Computed values

In the lab, V2O5 (Pmmn) shows a refractive index of 2.42.
Task: estimate the r²SCAN result for divanadium pentoxide (V2O5) (Fdd2, orthorhombic).
Answer: n_a 1.827, refractive index for light polarized along the b axis 1.879 and n (E ∥ c) 1.581

Q: What does r²SCAN give for TbBS3 (Pna2_1, orthorhombic)?
A: The n_a is 2.450, the refractive index for light polarized along the b axis is 2.516 and the n (E ∥ c) is 2.528.

Q: What does r²SCAN give for TaSb3O8 (Pc, monoclinic)?
A: The refractive index for light polarized at θ = 87° from z and φ = 180° from x is 2.163, the refractive index for light polarized at θ = 3° from z and φ = 0° from x is 2.269 and the refractive index for light polarized along the b axis is 2.291.

Task: estimate the r²SCAN result for InAl3Te4 (P6_3mc, hexagonal).
Answer: ordinary refractive index 2.821 and n (E ∥ c) 2.500

Task: estimate the r²SCAN result for LaScGe2O7 (C2, monoclinic).
Answer: refractive index for light polarized at θ = 20° from z and φ = 180° from x 1.853, refractive index for light polarized along the b axis 1.893 and refractive index for light polarized at θ = 70° from z and φ = 0° from x 1.924

Task: estimate the r²SCAN result for WMoSe3S (P-6m2, hexagonal).
Answer: ordinary refractive index 3.869 and n (E ∥ c) 2.506

Task: estimate the r²SCAN result for MgGaF5 (C222_1, orthorhombic).
Answer: n_a 1.448, refractive index for light polarized along the b axis 1.468 and n (E ∥ c) 1.460

As measured, Pb3Zn3(TeO6)(PO4)2 (kuksite, Cmmm) has a refractive index of 1.971 (at 589 nm, least principal value).
Task: estimate the r²SCAN result for Pb3Zn3(TeO6)(PO4)2 (P321).
Answer: ordinary refractive index 1.932 and n (E ∥ c) 1.913

Task: estimate the r²SCAN result for AgScTe2 (R3m, rhombohedral).
Answer: ordinary refractive index 3.331 and n (E ∥ c) 3.152

Task: estimate the r²SCAN result for Sr3Ga3NbSi2O14 (P321).
Answer: ordinary refractive index 1.792 and n (E ∥ c) 1.866

Task: estimate the r²SCAN result for boron thiophosphate (BPS4) (I222, orthorhombic).
Answer: n_a 2.405, refractive index for light polarized along the b axis 1.891 and n (E ∥ c) 1.961

Task: estimate the r2SCAN and r2SCAN+rVV10 result for MgCdTe2 (P3m1, trigonal).
Answer: ordinary refractive index 2.454 and n (E ∥ c) 2.451